Simulation summary

Task: estimate the DFT-r2SCAN result for orthorhombic Sc3Rh3Ga8 [Immm].
Answer: density of states at the Fermi level 0.49 per eV per atom

Q: What does DFT-r2SCAN give for SrAu5Al3 [Cmcm]?
A: The density of states at the Fermi level is 0.34 per eV per atom.

Q: What does DFT-r2SCAN give for L12 TmPt3?
A: The density of states at the Fermi level is 0.72 per eV per atom.

Task: estimate the DFT-r2SCAN result for tetragonal La2Pd4AuAl3 [P-4m2].
Answer: density of states at the Fermi level 0.54 per eV per atom